Simulation summary

Compound	Space group	Method	Refractive index from the HSE06 hybrid functional	Birefringence at the HSE06 level
Na2CdO2	Pbcn	HSE06, on the structure from r²SCAN, of the electrons alone, at long wavelengths	1.841	0.178
TlFeF6	R-3	HSE06, on the structure from r²SCAN+U, of the electrons alone, at long wavelengths	1.612	0.036